DFT results

r2SCAN+rVV10 run on monoclinic C16H14CdN2O6 (C2/c) finished: band gap pressure coefficient = -131 meV/GPa, theoretical hydrostatic deformation potential of the gap (dE_g/dlnV) = 2.25 eV, theoretical aV (lowest direct gap) = 2.61 eV, bulk modulus B = 17.2 GPa
r2SCAN+U run on monoclinic Ca2ZrVO6 (P2_1/c) finished: band gap pressure coefficient = -9.3 meV/GPa, theoretical hydrostatic deformation potential of the gap (dE_g/dlnV) = 1.64 eV, theoretical aV (lowest direct gap) = 0.61 eV, volume scaling exponent of the magnetic moment = 0.37, bulk modulus B = 177 GPa
r2SCAN+U run on tetragonal Mg30CoFeO32 (P4/mmm) finished: band gap pressure coefficient = -7.0 meV/GPa, theoretical hydrostatic deformation potential of the gap (dE_g/dlnV) = 1.18 eV, volume scaling exponent of the magnetic moment = 0.00, bulk modulus B = 168 GPa
r2SCAN+U run on Ca2MnTiO6 (P21/c) finished: band gap pressure coefficient = 31.3 meV/GPa, theoretical hydrostatic deformation potential of the gap (dE_g/dlnV) = -6.08 eV, theoretical aV (lowest direct gap) = -6.12 eV, volume scaling exponent of the magnetic moment = 0.45, bulk modulus B = 195 GPa
r2SCAN+U run on triclinic BaCoP2O7 (P-1) finished: band gap pressure coefficient = -19.5 meV/GPa, theoretical hydrostatic deformation potential of the gap (dE_g/dlnV) = 1.06 eV, theoretical aV (lowest direct gap) = 1.06 eV, volume scaling exponent of the magnetic moment = 0.02, bulk modulus B = 54.2 GPa
DFT (r2SCAN) run on CsCl-type strontium oxide finished: band gap pressure coefficient = 1.5 meV/GPa, theoretical hydrostatic deformation potential of the gap (dE_g/dlnV) = -0.16 eV, theoretical aV (lowest direct gap) = 0.50 eV, bulk modulus B = 102 GPa; vs measured: SrO (Fm-3m): bulk modulus 91 GPa
DFT (r2SCAN) run on monoclinic Pb2O(SeO4) (C2/m) finished: band gap pressure coefficient = -60.9 meV/GPa, theoretical hydrostatic deformation potential of the gap (dE_g/dlnV) = 2.55 eV, theoretical aV (lowest direct gap) = -0.39 eV, bulk modulus B = 41.8 GPa
r2SCAN+rVV10 run on monoclinic C7H17NaO10 (P2_1) finished: band gap pressure coefficient = -87.8 meV/GPa, theoretical hydrostatic deformation potential of the gap (dE_g/dlnV) = 2.10 eV, theoretical aV (lowest direct gap) = 2.07 eV, bulk modulus B = 23.9 GPa
r2SCAN+U run on Mg2ZnMnO4 (I-42m) finished: band gap pressure coefficient = 8.9 meV/GPa, theoretical hydrostatic deformation potential of the gap (dE_g/dlnV) = -1.16 eV, theoretical aV (lowest direct gap) = -1.16 eV, volume scaling exponent of the magnetic moment = 0.03, bulk modulus B = 130 GPa
r2SCAN+rVV10 run on monoclinic Tl2SiSe2S (C2/m) finished: band gap pressure coefficient = -109 meV/GPa, theoretical hydrostatic deformation potential of the gap (dE_g/dlnV) = 2.49 eV, theoretical aV (lowest direct gap) = 2.45 eV, bulk modulus B = 22.9 GPa
r2SCAN+rVV10 run on tetragonal TlCl2 (I4_1/a) finished: band gap pressure coefficient = -170 meV/GPa, theoretical hydrostatic deformation potential of the gap (dE_g/dlnV) = 3.36 eV, theoretical aV (lowest direct gap) = 3.28 eV, bulk modulus B = 19.8 GPa
r2SCAN+U run on orthorhombic CaMnO2 (Pmmn) finished: band gap pressure coefficient = 27.4 meV/GPa, theoretical hydrostatic deformation potential of the gap (dE_g/dlnV) = -3.70 eV, theoretical aV (lowest direct gap) = -3.55 eV, volume scaling exponent of the magnetic moment = 0.10, bulk modulus B = 135 GPa
r2SCAN+rVV10 run on triclinic C5H5N2NaO4 (P-1) finished: band gap pressure coefficient = -83.6 meV/GPa, theoretical hydrostatic deformation potential of the gap (dE_g/dlnV) = 1.67 eV, theoretical aV (lowest direct gap) = 0.56 eV, bulk modulus B = 19.9 GPa
r2SCAN+rVV10 run on monoclinic ordered Cs0.5Rb1.5AgSb (Pm) finished: band gap pressure coefficient = -11.1 meV/GPa, theoretical hydrostatic deformation potential of the gap (dE_g/dlnV) = 0.20 eV, theoretical aV (lowest direct gap) = 0.17 eV, bulk modulus B = 18.2 GPa
r2SCAN+rVV10 run on C14H12F12I2N2 (P-1) finished: band gap pressure coefficient = -74.6 meV/GPa, theoretical hydrostatic deformation potential of the gap (dE_g/dlnV) = 0.81 eV, theoretical aV (lowest direct gap) = 0.80 eV, bulk modulus B = 10.9 GPa
r2SCAN+rVV10 run on CsSbS2 (P21/c) finished: band gap pressure coefficient = -26.8 meV/GPa, theoretical hydrostatic deformation potential of the gap (dE_g/dlnV) = 0.50 eV, theoretical aV (lowest direct gap) = 0.23 eV, bulk modulus B = 18.5 GPa
DFT (r2SCAN) run on monoclinic Pb3Ga10GeO20 (C2/m) finished: band gap pressure coefficient = -15.0 meV/GPa, theoretical hydrostatic deformation potential of the gap (dE_g/dlnV) = 1.66 eV, theoretical aV (lowest direct gap) = 1.41 eV, bulk modulus B = 111 GPa
DFT (r2SCAN) run on delta-lithium aluminate finished: band gap pressure coefficient = 67.9 meV/GPa, theoretical hydrostatic deformation potential of the gap (dE_g/dlnV) = -11.3 eV, theoretical aV (lowest direct gap) = -11.1 eV, bulk modulus B = 166 GPa
DFT (r2SCAN) run on tetragonal BeZnSi2As4 (I-4) finished: band gap pressure coefficient = -21.3 meV/GPa, theoretical hydrostatic deformation potential of the gap (dE_g/dlnV) = 1.71 eV, theoretical aV (lowest direct gap) = 1.86 eV, bulk modulus B = 80.2 GPa
DFT (r2SCAN) run on rhombohedral Sr2RhRuO6 (R-3) finished: band gap pressure coefficient = -1.0 meV/GPa, theoretical hydrostatic deformation potential of the gap (dE_g/dlnV) = 0.18 eV, theoretical aV (lowest direct gap) = -0.75 eV, volume scaling exponent of the magnetic moment = 0.15, bulk modulus B = 179 GPa
r2SCAN+rVV10 run on robinsonite (Pb4Sb6S13) finished: band gap pressure coefficient = -36.4 meV/GPa, theoretical hydrostatic deformation potential of the gap (dE_g/dlnV) = 1.24 eV, theoretical aV (lowest direct gap) = 1.24 eV, bulk modulus B = 34.0 GPa
DFT (r2SCAN) run on tetragonal CsAs4F13 (I-4) finished: band gap pressure coefficient = -30.8 meV/GPa, theoretical hydrostatic deformation potential of the gap (dE_g/dlnV) = 0.47 eV, theoretical aV (lowest direct gap) = 0.33 eV, bulk modulus B = 15.3 GPa
r2SCAN+U run on argentojarosite (AgFe3(SO4)2(OH)6) finished: band gap pressure coefficient = -34.4 meV/GPa, theoretical hydrostatic deformation potential of the gap (dE_g/dlnV) = 2.13 eV, theoretical aV (lowest direct gap) = 2.09 eV, volume scaling exponent of the magnetic moment = 0.04, bulk modulus B = 61.7 GPa
DFT (r2SCAN) run on orthorhombic antimony pentoxide (Cmmm) finished: band gap pressure coefficient = 74.3 meV/GPa, theoretical hydrostatic deformation potential of the gap (dE_g/dlnV) = -13.9 eV, theoretical aV (lowest direct gap) = -14.4 eV, bulk modulus B = 187 GPa